DFT results

At the r2SCAN level, the ruthenium iridium oxide RuIrO₄ (P4̄2₁m) shows a cell volume (12 atoms) of 127.1 Å³.

According to PBEsol, BaZrGa6 (P4/mmm) has a cell volume (Z = 1) of 161.7 Å³.

At the r2SCAN level, the yttrium aluminum silicide YAlSi (Cmcm) shows a cell volume (Z = 4) of 235.0 Å³ and a volume per atom of 19.58 Å³.

At the r²SCAN+rVV10 level, the potassium plutonium selenide K₂PuSe₃ (C2/m) shows a cell volume of 731.8 Å³, a number of atoms in the cell of 24 and a volume per atom of 30.49 Å³.

At the r2SCAN level, Ce₂Co₃IrB₄C₂ (C222) shows a cell volume of 272.1 Å³, a number of atoms in the cell of 24 and a volume per atom of 11.34 Å³.

According to SevenNet-0 (machine-learned potential), the strontium calcium germanide SrCa₆Ge (P4/mmm) has a cell volume (8 atoms) of 296.9 Å³.

At the r²SCAN+U+rVV10 level, Co₄I₃Br₃Cl₂ (P2) shows a cell volume of 372.1 Å³, a number of formula units Z of 1 and a volume per atom of 31.01 Å³.

At the optB86b-vdW level, Au₄P₂S₆ (C2) shows a cell volume of 505.0 Å³ and a number of atoms in the cell of 24.

According to PBEsol, the lanthanum scandium oxide LaScO₃ (P3m1) has a cell volume (Z = 1) of 67.77 Å³.

At the r2SCAN level, the rubidium copper oxide Rb₇Cu₃O₈ (P1) shows a cell volume (18 atoms) of 351.2 Å³ and a volume per atom of 19.51 Å³.

At the r2SCAN level, intermetallic MnAu₁₄Sn (P4/mmm) shows a cell volume of 284.2 Å³, a number of atoms in the cell of 16 and a volume per atom of 17.77 Å³.

At the PBEsol level, BaIr2Sn2 (P4/nmm) shows a cell volume (10 atoms) of 227.1 Å³ and a volume per atom of 22.71 Å³.